Simulation summary

Calculations on orthorhombic LaFe₂GeC [Cmcm] with r2SCAN yield a rigidity modulus of 63.8 GPa, a Young's modulus E of 160 GPa, a Poisson's ratio ν of 0.25, a density ρ of 6.98 g/cc, a K of 107 GPa and a universal anisotropy index A^U of 0.38.

With r²SCAN+U, we obtain for cubic FeIn₃O₆ [Ia3̄] a rigidity modulus of 69 GPa and a Young's modulus E of 183 GPa.